Computed values

| Compound | Symmetry | Theory | Result |
|---|---|---|---|
| SnGaLiO4 | P4122, no. 91 | r2SCAN+rVV10 | unit cell volume 309.4 Å³; number of atoms in the cell 28; volume per atom 11.05 Å³ |
| BiBaF6 | R-3m, no. 166 | DFT-r2SCAN | conventional cell volume (hexagonal axes, 24 atoms) 393.1 Å³; volume per atom 16.38 Å³ |
| AuTa3 | P4/mmm, no. 123 | PET-OMAD-S (machine-learned potential) | unit cell volume 69.55 Å³; number of formula units Z 1 |
| Ni2Pt5Co2Pd | P2/m, no. 10 | r2SCAN+rVV10 | conventional cell volume 135.0 Å³; number of formula units Z 1 |